Calculated properties

Formula & Symmetry & Theory & Remark & Result \\
\hline
Ca2ScAsS2 & I4/mmm & HSE06 hybrid DFT & - & E_form -2.00 eV/atom \\
Ge2TiZrO6 & P4/mmm & r2SCAN+rVV10 & doubtful & harmonic mean of the directional hole effective masses 1.620 mₑ \\
MgSiH3F9 & No. 146 & r2SCAN meta-GGA & - & magnetization M 0.00 Bohr magnetons per atom \\
HfWC2 & No. 164 & GGA-PBEsol & - & V/N 11.6 Å³ per atom \\